Simulation summary

Compound, Symmetry, Case, Theory, Remark, Result
Sr3B2N4, #221, -, hybrid DFT (HSE06), -, computed band gap 3.07 eV
HgGaSeBr, #156, -, r²SCAN+rVV10, -, electron density of states mass 0.19 m_e; effective density of conduction states at 300 K 2.1e+18 per cm³; distance to the next conduction band 2.58 eV; hole mass 0.70 m_e; hole density of states mass 1.1 m_e; effective density of valence states at 300 K 2.7e+19 per cm³
Sr3La2PuTe6, C2/m, -, r²SCAN+rVV10, -, states at Fermi level with spin-orbit coupling 0.52 per eV per atom
Al2O3, -, "Ni migration by the interstitial mechanism, θ-phase, charge 0", CCSD(T) embedded in RPA+, this method missed its lab check, migration barrier (along [0 1 0]) 0.38 eV
La4RhPt2, #12, -, DFT (r2SCAN), -, formation energy -0.95 eV per atom
1L-SnO contacted by platinum(111), -, -, r²SCAN+rVV10 with HSE06 band edges, "this method failed a lab check: a barrier's change between two contacts, against spectra", electron barrier 1.753 eV; hole barrier 2.236 eV
Na2ScPuS4, P2/m, -, DFT (r2SCAN), -, volume 22.0 Å³ per atom
Y2BiO5, P1, -, r²SCAN+rVV10, -, net magnetic moment 0.00 μB per atom
Y2TiNiCu2Al3, Amm2, -, hybrid DFT (HSE06), -, volume 17.5 Å³ per atom
"AlGaAs2(112) [zincblende (110)]/InGaP2(112) [zincblende (110)], coincidence cell 2", -, -, r²SCAN+rVV10 with HSE06 band edges, not checked against measurements, valence offset (film less substrate) 0.15 eV; conduction offset (film less substrate) 0.11 eV
Sr2YFe2GaO7, Cc, -, r²SCAN+U, -, electron mass (along b) 0.51 m_e; electron mass (at 2° from c) 0.52 m_e; electron mass (at 2° from the normal to the bc plane) 0.63 m_e
B1 MgO, -, (F_O + Ga_Mg) complex, hybrid DFT (HSE06), -, binding energy (positive if they attract) (F_O(+1) + Ga_Mg(+1) → F_O–Ga_Mg(+2)) -0.58 eV; binding energy (positive if they attract) (F_O(+1) + Ga_Mg(-1) → F_O–Ga_Mg(0)) 1.40 eV
K4VF6, #167, -, r²SCAN+U, -, nearest neighbours (V–F) 2.10 Å; nearest neighbours (K–F) 2.57 Å
InCrMo2O8, #164, -, r²SCAN+U and HSE06, has imaginary modes, static dielectric constant 16.8
Sc3AlO, #221, -, DFT (r2SCAN), -, interband ε2 (0.5 eV) 0.10; interband ε2 (0.75 eV) 7.3; interband ε2 (1 eV) 13; interband ε2 (1.25 eV) 13; interband ε2 (1.5 eV) 15; interband ε2 (2 eV) 26
RbSnClF2, #8, -, r²SCAN+rVV10, -, hole mass (normal to the bc plane) 1.6 m_e; hole mass (along b) 1.7 m_e; hole mass (along c) 3.5 m_e